Simulation summary

## ZnSnO2F2 in Pmmm
DFT (r2SCAN) results
bulk modulus: 153 GPa

## Cr4CoAl2B4 in Immm
DFT (r2SCAN) results
bulk modulus: 241 GPa

## Ti2HfRh3 in P4/mmm
SevenNet-l3i5 (machine-learned potential) results
bulk modulus: 174 GPa

## Fe6CoNi2Si3 in Imm2
SevenNet-0 (machine-learned potential) results
bulk modulus: 178 GPa

## Ta2MoNi in P4/mmm
DFT (PBEsol) results
bulk modulus: 231 GPa

## La2Rh2In in P4/mbm
DFT (r2SCAN) results
bulk modulus: 86 GPa

## ZnInGaTe2Se2 in C2
r²SCAN+rVV10 results
bulk modulus: 38 GPa

## HfZr2C3 in P-3m1
DFT (r2SCAN) results
bulk modulus: 235 GPa

## PdAu4Sn in C2/m
DFT (r2SCAN) results
bulk modulus: 136 GPa

## La2MgIn5 in I4/mmm
DFT (r2SCAN) results
bulk modulus: 53 GPa

## LiCa3RuO6 in R-3c
DFT (r2SCAN) results
bulk modulus: 114 GPa

## Ti7Br16 in P21/c
r²SCAN+U+rVV10 results
bulk modulus: 20 GPa